Simulation summary

| compound | space group | case | method | modulus of rigidity (G) [GPa] | modulus of elasticity in tension [GPa] |
|---|---|---|---|---|---|
| Ba2H4B2O7 | C2, #5 | - | r²SCAN+rVV10 | 40 | 100 |
| Co2ThSi2 | I4/mmm, #139 | - | DFT (r2SCAN) | 92 | 232 |
| Ba3Pb2O7 | I4/mmm | - | DFT (r2SCAN) | 56 | 143 |
| NiO2 (nickel(IV) oxide) | Pnnm, #58 | no spin | r²SCAN+rVV10 | 135 | 342 |
| LaBiSb4 | P21/m | - | DFT (r2SCAN) | 19 | 49 |
| HfFeCo2 | Fm-3m | - | DFT (r2SCAN) | 81 | 209 |
| TiWB2 | I41md | - | DFT (r2SCAN) | 234 | 556 |
| HoAu4 | Pmm2 | - | DFT (PBE) | 21 | 60 |